Computed values

Formula  Symmetry  System  Method  Heat of solution of Fe [eV]  Heat of solution of Fe at saturation [eV]  Change of volume by one atom of Fe [Å³]
Hf6N  P-31m  dilute Fe solute  DFT (PBEsol)  1.01  1.67  8.8